DFT results

Ni₂Hf₃Si [Cmcm]
functional: r2SCAN
volume of the conventional unit cell (Z = 4): 397.4 Å³

SnHgPd [F4̄3m]
functional: r2SCAN
volume of the conventional unit cell (12 atoms): 266.0 Å³